r2SCAN meta-GGA run on AgSnF8 [P2/c] finished: net magnetic moment = 0.00 μB per atom
r2SCAN meta-GGA run on trigonal MoN₂H [#156] (remark: the magnetic order is undecided) finished: net magnetic moment = 0.05 μB per atom
HSE06 hybrid DFT run on rhombohedral PbPtF₆ [#166] finished: net magnetic moment = 0.00 μB per atom
DFT (PBE) run on hexagonal Al₃BC₃ [#194] finished: net magnetic moment = 0.00 μB per atom
DFT (PBE) run on tetragonal W₂Os [#140] finished: net magnetic moment = 0.00 μB per atom
r2SCAN meta-GGA run on tetragonal TiPtH [#129] (remark: the magnetic order is undecided) finished: net magnetic moment = 0.17 μB per atom
r2SCAN+rVV10 run on BiSbTe3 [R3m] finished: net magnetic moment = 0.00 μB per atom
r2SCAN+D4 run on orthorhombic ordered NBr₀.₅Cl₀.₅ [#74] finished: net magnetic moment = 0.00 μB per atom